Computed values

Crystal  Space group  Theory  Remark  Result
trigonal Nb2Ru  P-3m1, #164  r2SCAN meta-GGA  -  plasma frequency 5.04 eV; rms Fermi velocity 6.03 ×10⁵ m/s; resistivity times mean free path 12.3 ×10⁻¹⁶ Ω m²; lowest plasma frequency 4.81 eV; highest plasma frequency 5.46 eV; resistivity times mean free path along best axis 10.0 ×10⁻¹⁶ Ω m²
trigonal As2Hg  P-3m1, #164  r²SCAN+rVV10  may be too low, without LO-TO splitting  highest phonon frequency 311 cm-1
monoclinic O7P2V  C2/c, #15  r²SCAN+U  -  bulk over shear modulus 0.85; longitudinal sound speed 5.25 km/s; transverse sound speed 3.55 km/s; mean sound speed 3.88 km/s; Debye temperature 503 K; minimum lattice thermal conductivity 1.3 W/(m K)
melt-quenched amorphous Si38Sr2.9O19.5N39.6  -  r²SCAN+rVV10  a learned potential made the glass  harmonic heat capacity (500 K) 0.890 J/(g K); harmonic heat capacity (600 K) 0.953 J/(g K)